{"compound": "CdS1−xSex (x = 0.375)/ZnS1−xTex (x = 0.6875) on InP(001)", "method": "HSE06+SOC", "CBO (second layer relative to the first layer) [eV]": 0.954, "VBO (first layer relative to the second layer) [eV]": -0.937, "calculated band gap E_g of the first layer [eV]": 1.736, "calculated band gap E_g of the second layer [eV]": 1.752}
{"compound": "InxGa1−xAs (x = 0.5625)/In0.5Al0.25Ga0.25As on InP(001)", "method": "HSE06+SOC", "CBO (second layer relative to the first layer) [eV]": 0.269, "VBO (first layer relative to the second layer) [eV]": 0.143, "calculated band gap E_g of the first layer [eV]": 0.601, "calculated band gap E_g of the second layer [eV]": 1.01}
{"compound": "GaSb/Al0.8125Ga0.1875As0.25Sb0.75 on InAs(110)", "method": "HSE06+SOC", "CBO (second layer relative to the first layer) [eV]": 0.311, "VBO (first layer relative to the second layer) [eV]": 0.495, "calculated band gap E_g of the first layer [eV]": 0.619, "calculated band gap E_g of the second layer [eV]": 1.425}
{"compound": "AlAs0.8125P0.1875/Al0.5625Ga0.4375As0.8125P0.1875 on In0.125Ga0.875As(001)", "method": "HSE06+SOC", "CBO (second layer relative to the first layer) [eV]": 0.202, "VBO (first layer relative to the second layer) [eV]": -0.260, "calculated band gap E_g of the first layer [eV]": 1.88, "calculated band gap E_g of the second layer [eV]": 1.82}
{"compound": "gallium nitride/AlxGa1−xN (x = 0.25) on In0.125Al0.875N(10−10)", "method": "HSE06+SOC", "CBO (second layer relative to the first layer) [eV]": 0.254, "calculated band gap E_g of the first layer [eV]": 3.362, "calculated band gap E_g of the second layer [eV]": 3.836, "measured": "the interface of GaN with Al0.25Ga0.75N: conduction band offset 0.36 eV (in size)"}
{"compound": "In0.4375Al0.375Ga0.1875As0.8125P0.1875/indium phosphide on InP(110)", "method": "HSE06+SOC", "CBO (second layer relative to the first layer) [eV]": -0.106, "VBO (first layer relative to the second layer) [eV]": 0.218, "calculated band gap E_g of the first layer [eV]": 1.27, "calculated band gap E_g of the second layer [eV]": 1.38}
{"compound": "AlxGa1−xN (x = 0.9375)/AlxGa1−xN (x = 0.75) on GaN(0001)", "method": "HSE06+SOC", "CBO (second layer relative to the first layer) [eV]": -0.323, "calculated band gap E_g of the first layer [eV]": 4.930, "calculated band gap E_g of the second layer [eV]": 4.544}
{"compound": "In0.125Ga0.875P/AlAs0.8125P0.1875 on AlP0.875Sb0.125(110)", "method": "HSE06+SOC", "CBO (second layer relative to the first layer) [eV]": -0.451, "VBO (first layer relative to the second layer) [eV]": 0.116, "calculated band gap E_g of the first layer [eV]": 2.166, "calculated band gap E_g of the second layer [eV]": 1.830}
{"compound": "indium phosphide/InxAl1−xAs (x = 0.625) on InP(001)", "method": "HSE06+SOC", "CBO (second layer relative to the first layer) [eV]": 0.0483, "VBO (first layer relative to the second layer) [eV]": -0.284, "calculated band gap E_g of the first layer [eV]": 1.38, "calculated band gap E_g of the second layer [eV]": 1.15}
{"compound": "GaAs1−xPx (x = 0.1875)/In0.1875Al0.75Ga0.0625P on GaAs(001)", "method": "HSE06+SOC", "CBO (second layer relative to the first layer) [eV]": -0.219, "VBO (first layer relative to the second layer) [eV]": 0.759, "calculated band gap E_g of the first layer [eV]": 1.46, "calculated band gap E_g of the second layer [eV]": 2.00}
{"compound": "AlAs1−xSbx (x = 0.5)/GaAs1−xSbx (x = 0.6875) on InP(001)", "method": "HSE06+SOC", "CBO (second layer relative to the first layer) [eV]": -0.262, "VBO (first layer relative to the second layer) [eV]": -0.652, "calculated band gap E_g of the first layer [eV]": 1.566, "calculated band gap E_g of the second layer [eV]": 0.652}
{"compound": "Al0.5625Ga0.4375P0.6875Sb0.3125/Si1−xGex (x = 0.90625) on Ge(110)", "method": "HSE06+SOC", "remark": "this method failed a lab check: barrier for electrons", "CBO (second layer relative to the first layer) [eV]": -0.102}
{"compound": "indium arsenide/gallium antimonide on InP0.6875Sb0.3125(001)", "method": "HSE06+SOC", "CBO (second layer relative to the first layer) [eV]": 0.898, "VBO (first layer relative to the second layer) [eV]": -0.588, "calculated band gap E_g of the first layer [eV]": 0.300, "calculated band gap E_g of the second layer [eV]": 0.610, "measured": "the interface of GaSb with InAs: valence band offset 0.51 eV (in size, (100) face, InAs grown on GaSb at about 500 C, optical); the interface of InAs with GaSb: conduction band offset 0.88 eV (GaSb's edge is the higher, 300 K)"}
{"compound": "In0.125Al0.875Sb/AlSb on InAs(001)", "method": "HSE06+SOC", "CBO (second layer relative to the first layer) [eV]": 0.001, "VBO (first layer relative to the second layer) [eV]": 0.103, "calculated band gap E_g of the first layer [eV]": 1.315, "calculated band gap E_g of the second layer [eV]": 1.419}
{"compound": "GaAs0.125P0.5Sb0.375/AlAs0.8125P0.0625Sb0.125 on GaAs(001)", "method": "HSE06+SOC", "CBO (second layer relative to the first layer) [eV]": -0.317, "VBO (first layer relative to the second layer) [eV]": 0.602, "calculated band gap E_g of the first layer [eV]": 1.344, "calculated band gap E_g of the second layer [eV]": 1.629}
{"compound": "β-AlGaO3/β-Al1.25Ga0.75O3 on β-Al0.5Ga1.5O3(010)", "method": "a dielectric-dependent hybrid+SOC", "CBO (second layer relative to the first layer) [eV]": 0.198, "calculated band gap E_g of the first layer [eV]": 6.261, "calculated band gap E_g of the second layer [eV]": 6.528}